BaCa2(CO3)2F2 in Cmcm, K on Ba's site, in the growth that favours it most | r2SCAN with HSE06 band edges (remark: further charges may be stable) | defect formation energy E^f for a mid-gap Fermi level -0.68 eV
monoclinic Mg2C3 in C2/m, No. 12 | HSE06 | calculated band gap 2.36 eV
triclinic Nb2Bi4O11 in P-1, No. 2 | r2SCAN | B/G 1.86 | v_l 4.08 km/s | shear wave velocity 2.28 km/s | average sound velocity 2.54 km/s | Debye temperature 310 K | κ_ph,min 0.81 W m⁻¹ K⁻¹
orthorhombic Zr3Sc in Imm2, No. 44 | r2SCAN (remark: metallic, and in good metals electrons carry most of the heat) | B/G 1.79 | v_l 5.13 km/s | shear wave velocity 2.90 km/s | average sound velocity 3.22 km/s | Debye temperature 335 K | κ_ph,min 0.74 W m⁻¹ K⁻¹
Mg3Zn3In8 in Immm | r2SCAN | Drude plasma energy ħΩ_p 7.06 eV | square root of the mean-square Fermi velocity 10.9 ×10⁵ m/s | ρλ 11.3 ×10⁻¹⁶ Ω m² | smallest intraband plasma frequency 6.28 eV | maximum Drude plasma frequency 7.51 eV | product of resistivity and electron mean free path along the most favourable axis 10.2 ×10⁻¹⁶ Ω m²
cubic V3Si, vanadium vacancy migration, path: the easiest that leads in all three directions | r2SCAN on a learned potential's paths | migration energy for three-dimensional diffusion 1.72 eV
monoclinic Cu2Ge(PO4)2(OH)2·4H2O in P2_1/c, No. 14 | r2SCAN | mean on-site force constant Φ_ii of Cu 221 N/m | mean on-site force constant Φ_ii of Ge 441 N/m | mean on-site force constant Φ_ii of H 268 N/m | mean on-site force constant Φ_ii of P 1007 N/m | mean on-site force constant Φ_ii of O 430 N/m
monoclinic Ca2CN2BrI in Cm, No. 8 | r2SCAN | atomic volume 23.9 Å3/atom
simple cubic Sn | r2SCAN | average atomic basin volume of tin from Bader analysis 28.5 Å3
P41212 Ti5Si4(001) on P63/mmc Mg(0001) | r2SCAN+rVV10 | interface separation energy 1.95 J/m² | shortest nearest-neighbor distance across the interface 2.61 Å | contact potential across the interface 0.522 eV
monoclinic Rb2TeCl4F2 in C2/m, No. 12 | r2SCAN+rVV10 | atomic volume 25.4 Å3/atom
F-43m ZnSe(100) on F-43m GaAs(100), fit 2 | r2SCAN+rVV10 (remark: this method missed its lab check) | conduction band discontinuity ΔE_c (positive if higher in ZnSe) 0.41 eV; vs experiment: the interface of ZnSe with GaAs: conduction band offset 0.26 eV (in size, (001) face, ZnSe on GaAs(001), Zn-rich interface, photoemission)